DFT results

When tetragonal CsRhF4 [P4/mbm] is calculated with r2SCAN+rVV10, the calculated density is 5.36 g cm⁻³ and the cohesion energy is 3.99 eV atom⁻¹.